Simulation summary

BaAuSe3 [#11], valence-band holes by HSE06 with spin–orbit coupling → S at carrier concentration 1e+18 cm⁻³ and T = 900 K -1 uV/K, S at carrier concentration 1e+19 cm⁻³ and T = 900 K -1 uV/K, S at carrier concentration 1e+20 cm⁻³ and T = 900 K -2 uV/K, S at carrier concentration 1e+21 cm⁻³ and T = 900 K -9 uV/K
NiSi64 [#215], (100) face, terminated by NiSi8 over 8 Si, from the bulk band edges by DFT (r2SCAN) → VBM depth below vacuum 4.9 eV
BaEuHgTe3 [Cmcm] by r2SCAN+rVV10 → Fermi-level density of states 0.13 per eV per atom
Zn2Fe3N3 [P63/mmc] by DFT (r2SCAN) → total magnetic moment per atom 0.0 μ_B/atom
NiCu [#194] by DFT (r2SCAN) → d ln μ/d ln V of the magnetic moment μ 2.71, bulk modulus of elasticity 192 GPa
Ta2Ru [#139], wavelength: 633, thickness: 10 by DFT (PBEsol) → lowest principal plasma energy 4.96 eV, principal plasma energy ratio ħω_p,mid/ħω_p,max 1, reflectance R at λ = 633 nm 53 %, −Re(ε)/Im(ε) at a wavelength of 633 nm 0.00, CIE L* 80, colour coordinate a* -2
LiIO3 [P63], at 300 K by DFT (r2SCAN) → intragranular κ_lat along the a axis (grain size 100 nm) 1.9 W m⁻¹ K⁻¹, phonon thermal conductivity in the b direction inside one 100 nm grain 1.9 W m⁻¹ K⁻¹, κ_L ∥ c (within one 100 nm grain) 2.0 W m⁻¹ K⁻¹
CuCr4GeS8 [#216] by DFT (r2SCAN) → Fermi-level density of states 0.11 per eV per atom
ZrRuTe [#216] by DFT (PBEsol) → ΔE_f -0.7 eV atom⁻¹
krieselite (Al2GeO4F2), Cr_Al, at the chemical potential limit most favorable to the defect by r2SCAN with HSE06 band edges (remark: further charges may be stable) → defect formation energy at the valence band maximum (q = +3) -0.72 eV, defect formation energy at the valence band maximum (q = +2) -1.64 eV, defect formation energy at the valence band maximum (q = +1) -1.48 eV, defect formation energy at the valence band maximum (q = -1) 6.52 eV
Ca2AgSb2 [C2/m] by hybrid DFT (HSE06) → calculated band gap E_g 0.0 eV
amorphous HfSiO4, Ba on Hf's site by hybrid DFT (HSE06) (remark: this method missed its lab check; a learned potential made the glass; only 2 of 6 sites gave a value) → σ of the vertical level E − E_V over sites, q = -2 → -1 0.62 eV